Calculated properties

Formula & Space group & Method & Result \\
\hline
hexagonal KBaTa2S6 & P-6m2 & r2SCAN+rVV10 & conventional cell volume 236.4 Å³; number of formula units Z 1; volume per atom 23.64 Å³ \\
tetragonal In3Sn & I4/mmm & r2SCAN & conventional cell volume (8 atoms) 213.2 Å³; volume per atom 26.65 Å³ \\
trigonal Co2TiTa2Te4 & P-3m1 & r2SCAN+rVV10 & conventional cell volume 216.1 Å³; number of formula units Z 1 \\
tetragonal zirconia & - & SCAN & conventional cell volume (Z = 2) 67.56 Å³ \\
orthorhombic Fe2Co3Al & Cmmm & r2SCAN & conventional cell volume (12 atoms) 137.2 Å³; volume per atom 11.43 Å³ \\
cubic Ta3Rh & Pm-3n & PET-OMAD-S (machine-learned potential) & conventional cell volume 133.7 Å³; number of formula units Z 2; volume per atom 16.71 Å³ \\
trigonal CaAgGaF6 & P-31c & r2SCAN & conventional cell volume 260.1 Å³; number of atoms in the cell 18 \\
TaNbC2 & P4/mmm & PBEsol & conventional cell volume (4 atoms) 43.92 Å³ \\
hexagonal Sr2Zn3Al & P-6m2 & r2SCAN & conventional cell volume (Z = 1) 153.3 Å³ \\
tetragonal MgNiAl5 & I4/mmm & r2SCAN & conventional cell volume 453.0 Å³; number of formula units Z 4 \\
tetragonal WMoGeSi3 & P4/mmm & PBEsol & conventional cell volume (12 atoms) 164.3 Å³ \\
GaS & Fm-3m & HSE06 & conventional cell volume (Z = 4) 141.9 Å³ \\
rhombohedral In2Ga3AsSb4 & R3m & r2SCAN+D3(BJ) & conventional cell volume (hexagonal axes) 886.6 Å³; number of formula units Z 3 \\
trigonal InGaN2 & P3m1 & GFN1-xTB (tight binding) & conventional cell volume (4 atoms) 59.91 Å³ \\
triclinic Ag3NiPd6Se8 & P1 & r2SCAN & conventional cell volume 340.7 Å³; number of atoms in the cell 18 \\
monoclinic Ba2Sn3O8 & C2/m & r2SCAN & conventional cell volume 421.6 Å³; number of formula units Z 2 \\